{"formula": "KY2MnO5", "sg": "Immm", "xc": "HSE06", "cell volume V [Å³]": 240.9, "number of atoms in the cell": 18}